Calculated properties

1. Cs2Mn(SeO4)2·6H2O Tutton's salt: HSE06 calculated minimum direct band gap 4.37 eV
2. RhSeF in C2/m: HSE06 calculated minimum direct band gap 2.03 eV, calculated band gap with SOC 1.96 eV
3. zirconium disulfide (ZrS2) in P63/mmc, hexagonal: HSE06 calculated minimum direct band gap 2.28 eV, calculated band gap with SOC 1.65 eV; vs experiment: ZrS2 (C6, P-3m1): band gap = 1.68 eV (indirect)
4. Al4SnSe7 in Pc: HSE06 calculated minimum direct band gap 3.43 eV, calculated band gap with SOC 3.15 eV, calculated min. direct gap (incl. SOC) 3.32 eV
5. ScInO3 in R-3, rhombohedral: GW (G₀W₀@r2SCAN) calculated minimum direct band gap 5.48 eV, quasiparticle weight at the valence band maximum 0.77, Z factor at the conduction band edge 0.83, calculated band gap with SOC 5.27 eV, calculated min. direct gap (incl. SOC) 5.47 eV
6. C10H11AuIN3 in P-1, triclinic: HSE06 calculated minimum direct band gap 3.30 eV, calculated band gap with SOC 3.12 eV, calculated min. direct gap (incl. SOC) 3.12 eV
7. Ba3HfV2O9 in C2, monoclinic: r2SCAN+U calculated minimum direct band gap 1.15 eV, calculated band gap with SOC 1.14 eV
8. Lu2PoO2 in I4/mmm, tetragonal: HSE06 calculated minimum direct band gap 2.18 eV, calculated band gap with SOC 0.67 eV, calculated min. direct gap (incl. SOC) 1.39 eV